Computed values

In3Al2N5 (space group I-4m2) / AM05 (remark: doubtful: it includes the strain energy of another functional's geometry) / energy of formation -0.4 eV/atom
Hf2Ni2Rh4C (space group I4/mmm) / r2SCAN meta-GGA / quadrupole coupling size (Ni) 8.60 MHz / highest NQR line (Ni) 4.30 MHz / field gradient Vzz (Rh) -4.23 ×10²¹ V/m² / field gradient's asymmetry (Rh) 0.86 / field gradient Vzz (C) -0.31 ×10²¹ V/m² / field gradient's asymmetry (C) 0.00
MoPt2Au (space group No. 123) / r2SCAN meta-GGA / states at Fermi level with spin-orbit coupling 0.61 per eV per atom
Ba6As3O (space group No. 36) / r²SCAN+rVV10 / electrons per atom (filled shells, Ba 5p) 5.9 / band centre from the Fermi level (filled shells, Ba 5p) -14.27 eV / electrons per atom (filled shells, As 4s) 1.8 / band centre from the Fermi level (filled shells, As 4s) -9.96 eV / electrons per atom (filled shells, As 4p) 4.8 / band centre from the Fermi level (filled shells, As 4p) -2.01 eV
Li2MgC3 (space group P-4n2) / r²SCAN+rVV10 / net moment 0.0 μB/atom
Cu5Zn8 (space group I-43m) / r2SCAN meta-GGA / plasma energy 6.1 eV / root mean square Fermi speed 1.14 ×10⁶ m/s / coupling weighted logarithmic mean phonon energy 13 meV / coupling weighted root mean square phonon energy 16 meV / lambda times mean square phonon energy 51 meV² / phonon energy below which half of lambda lies 13 meV
CoRu5Al6 (space group No. 71) / r2SCAN meta-GGA / net moment 0.0 μB/atom
Hf4AlC2S (space group No. 187) / r2SCAN meta-GGA / states at the Fermi level per eV per atom of its element (Hf 5d) 0.32 / states at the Fermi level per eV per atom of its element (Al 3p) 0.11 / states at the Fermi level per eV per atom of its element (C 2p) 0.022 / states at the Fermi level per eV per atom of its element (S 3p) 0.019
Ti6TaIr5 (space group Immm) / r2SCAN meta-GGA / colour CIELAB (L*) 83 / colour CIELAB (a*) -2 / colour CIELAB (b*) 8 / colour CIELAB (C*) 8
K2ReI6 (space group No. 14) / r²SCAN+rVV10 shifted to the HSE06 gap / refractive index at 589 nm (along b) 2.51 / refractive index at 589 nm (at 17° from a) 2.51 / refractive index at 589 nm (at 17° from c) 2.54
YCrIrO6 (space group P-31c) / r²SCAN+U / nearest neighbours (Ir–O) 1.93 Å / nearest neighbours (Cr–O) 1.95 Å / nearest neighbours (Y–O) 2.29 Å
β-MgMoO4 (space group No. 12), V_{Mg}, Wyckoff position 4g (0, 0.18, 0), chemical potential limit giving the lowest defect formation energy / r²SCAN with HSE06 band edges (remark: further charges may be stable) / formation energy with Fermi level at valence band top (charge +3) 0.96 eV / formation energy with Fermi level at valence band top (charge +2) 1.51 eV / formation energy with Fermi level at valence band top (charge +1) 2.76 eV / formation energy with Fermi level at valence band top (charge 0) 3.82 eV / formation energy with Fermi level at valence band top (charge -1) 5.50 eV / formation energy with Fermi level at valence band top (charge -2) 7.53 eV
Ag2Au9Ga4 (space group No. 164) / r2SCAN meta-GGA / electrons per atom (filled shells, Ga 4p) 2.4 / band centre from the Fermi level (filled shells, Ga 4p) -4.04 eV
polar orthorhombic HfO2, migration of the Ru interstitial, q=+2 / HSE06 hybrid DFT / migration barrier (along [0 0 1]) 3.80 eV
M-type GdTaO4 (space group C2/c), neutral Gd vacancy, Gd-rich / r2SCAN meta-GGA / defect formation energy 15.0 eV
MgCd2O3 (space group No. 36), temperature: 300 / HSE06 hybrid DFT / lattice thermal conductivity along c at 300 K by the Boltzmann equation in HSE06 13.23 W/(m K)
K2MgPuO6 (space group Fm-3m) / r2SCAN meta-GGA / electrons per atom (filled shells, O 2p) 4.7 / band centre from the valence band top (filled shells, O 2p) -1.94 eV
Ca2CuZn (space group Amm2) / r2SCAN meta-GGA / width of hyperbolic range 0.00 eV / mean interband ε2 from 800 to 2500 nm 29
K2GaSbBr6 (space group R3) / r²SCAN shifted to the HSE06 gap + spin-orbit coupling / refractive index at 589 nm (across c) 2.92 / refractive index at 589 nm (along c) 2.89
Sr2PdSn6 (space group P-3m1) / r2SCAN meta-GGA / states at Fermi level with spin-orbit coupling 0.37 per eV per atom
Ti4PdIn5 (space group No. 123) / r2SCAN meta-GGA / elastic constant (C11) 168 GPa / elastic constant (C12) 52.2 GPa / elastic constant (C13) 74.6 GPa / elastic constant (C33) 136 GPa / elastic constant (C44) 80.4 GPa / elastic constant (C66) 45.5 GPa
La4As3 (space group No. 220), (1 0 0) slab, a half-occupied layer of As termination above 2 La / r²SCAN+rVV10 / surface energy 1.2 J/m2
MgNiTi(PO4)3 (space group No. 161) / r²SCAN+U / field gradient Vzz (P) 1.87 ×10²¹ V/m² / field gradient's asymmetry (P) 0.63
NiAlAtO6 (space group No. 102) / r²SCAN+U / net moment 0.0 μB/atom
KAgS (space group No. 62) / the Bethe-Salpeter equation (on r²SCAN's bands) / binding energy of the lowest singlet exciton by the Bethe-Salpeter equation 0.623 eV / height of the first bright exciton above the lowest singlet 16 meV / separation of the lowest singlet from the first that isn't dark 16 meV / total oscillator strength of the first bright exciton 3.04 per nm³ / best-polarised oscillator strength of the first bright exciton 9.1 per nm³ / height of the lowest singlet exciton above the lowest triplet 121.7 meV
Ca3HfSi2O9 (space group No. 14) / r2SCAN meta-GGA (remark: without LO-TO splitting) / top optical phonon 1051 cm-1
AgMnPdO4 (space group No. 74), temperature: 600 K / r²SCAN+U / lattice thermal conductivity within one 100 nm grain (a) 2.2 W/(m K) / lattice thermal conductivity within one 100 nm grain (b) 2.8 W/(m K) / lattice thermal conductivity within one 100 nm grain (c) 1.5 W/(m K)
CoPtTe4 (space group No. 10) / r²SCAN+rVV10 / shear modulus 31.4 GPa / Young's modulus 79.3 GPa / Poisson ratio 0.26 / density 8.91 g/cm³ / hydrostatic bulk modulus 48.0 GPa / universal anisotropy index 1.6
BaSb2Te4 (space group Cmcm) / r²SCAN+rVV10 / electron mass (along a) 0.12 m_e / electron mass (along b) 0.19 m_e / electron mass (along c) 0.43 m_e
Er2MgGe2 (space group No. 127), p-type transport / r²SCAN + spin-orbit coupling (remark: The undoped crystal's own electrons and holes change the coefficient by 10 μV/K or more up to 10²¹ per cm³ at 300 K, up to 10²¹ at 600 K and up to 10²¹ at 900 K, and the second set's often at heavier doping and lower temperature too. Those values hang on the overlap, and on giving electrons and holes the same relaxation time. r2SCAN can close a real gap. In the DFT code and without spin-orbit coupling, HSE06 gives these bands no gap) / Seebeck coefficient at 300 K (doping 1e+18 per cm³) 2 μV/K / Seebeck coefficient at 300 K (doping 1e+19 per cm³) 2 μV/K / Seebeck coefficient at 300 K (doping 1e+20 per cm³) 2 μV/K / Seebeck coefficient at 300 K (doping 1e+21 per cm³) 2 μV/K
TiVRuSi2 (space group No. 26) / PET-OMat-S (machine-learned potential) / bulk modulus 175 GPa
Zn2GaO2(AsO4) (space group No. 11) / r²SCAN+rVV10 / energy of formation -1.7 eV/atom